Simulation summary

YNaSSe (R3m, #160)
functional: optB88-vdW
cell volume V (hexagonal axes, Z = 3): 289.6 Å³

GaPOTeSe2 (P1, #1)
functional: DFT-r2SCAN
cell volume V (6 atoms): 156.7 Å³